DFT results

Crystal; Space group; System; Theory; Result
KNa2AlF6; R3; -; a learned potential, harmonic, at constant volume, without any electrons' part, on a structure that the potential relaxed and DFT didn't; harmonic vibrational heat capacity at T = 298 K using a machine-learning force field (MLFF) 209 J/(mol K)
hexagonal BaAl(BO3)F2; P-62c; -; DFT-r2SCAN; "50 K vibrational entropy 12.8 J/(mol K); 100 K vibrational entropy 44.0 J/(mol K); 200 K vibrational entropy 103.2 J/(mol K); 298 K vibrational entropy 152.8 J/(mol K); 600 K vibrational entropy 263.2 J/(mol K); 1000 K vibrational entropy 356.8 J/(mol K)"
hexagonal Sr5Bi3; P63/mcm; -; r²SCAN+rVV10; "heat capacity C_v at 50 K 124.8 J/(mol K); heat capacity C_v at 100 K 174.4 J/(mol K); heat capacity C_v at 200 K 192.8 J/(mol K); heat capacity C_v at 298 K 196.0 J/(mol K); heat capacity C_v at 600 K 198.4 J/(mol K); heat capacity C_v at 1000 K 199.2 J/(mol K)"
orthorhombic Mg2SnO4; Pbam; -; DFT-r2SCAN; "heat capacity C_v at 50 K 10.5 J/(mol K); heat capacity C_v at 100 K 41.3 J/(mol K); heat capacity C_v at 200 K 99.4 J/(mol K); heat capacity C_v at 298 K 130.2 J/(mol K); heat capacity C_v at 600 K 161.0 J/(mol K); heat capacity C_v at 1000 K 169.4 J/(mol K)"
orthorhombic Cs2Pt3Se4; Fmmm; -; r²SCAN+rVV10; "50 K vibrational entropy 79.2 J/(mol K); 100 K vibrational entropy 173.7 J/(mol K); 200 K vibrational entropy 306.0 J/(mol K); 298 K vibrational entropy 390.6 J/(mol K); 600 K vibrational entropy 544.5 J/(mol K); 1000 K vibrational entropy 657.9 J/(mol K)"
Fr2PbBi2; C2/m; -; r²SCAN+rVV10; "ΔE_hull 35 meV/atom; total density of states (TDOS) at E_F 0.06 per eV per atom; Sommerfeld constant without mass enhancement 0.65 mJ/(mol K²); volumetric mass density 7.91 g/cm3; DFT+SOC formation energy -0.420 eV/atom"
HfRhCuGa; F-43m; -; DFT-r2SCAN; "ΔE_hull 97 meV/atom; energy of cohesion 5.20 eV/atom; total density of states (TDOS) at E_F 0.54 per eV per atom; Sommerfeld constant without mass enhancement 5.08 mJ/(mol K²); volumetric mass density 11.41 g/cm3; DFT+SOC formation energy -0.568 eV/atom"
rhombohedral VTe2; R3m; keeping the TaTe2 lattice; PBEsol+DMFT; Sommerfeld parameter γ 22.128 mJ/(mol K²)
rhombohedral LaIrPd2Al4; R-3m; -; DFT-r2SCAN; "ΔE_hull 83 meV/atom; energy of cohesion 5.04 eV/atom; total density of states (TDOS) at E_F 0.38 per eV per atom; Sommerfeld constant without mass enhancement 7.12 mJ/(mol K²); volumetric mass density 7.47 g/cm3; DFT+SOC formation energy -0.827 eV/atom"
monoclinic CuS3O9; Cc; -; DFT-r2SCAN; "heat capacity C_v at 50 K 57 J/(mol K); heat capacity C_v at 100 K 113 J/(mol K); heat capacity C_v at 200 K 176 J/(mol K); heat capacity C_v at 298 K 214 J/(mol K); heat capacity C_v at 600 K 277 J/(mol K); heat capacity C_v at 1000 K 304 J/(mol K)"
hexagonal PrCdTl; P63/mmc; -; DFT-r2SCAN; "ΔE_hull 53 meV/atom; total density of states (TDOS) at E_F 0.50 per eV per atom; Sommerfeld constant without mass enhancement 3.51 mJ/(mol K²); volumetric mass density 9.27 g/cm3; total magnetic moment without the 4f contribution 0.28 μB per formula unit; DFT+SOC formation energy -0.462 eV/atom"
hexagonal FeCoSi; P63/mmc; keeping the FeCoGa lattice; PBEsol+DMFT; Sommerfeld parameter γ 106.20 mJ/(mol K²)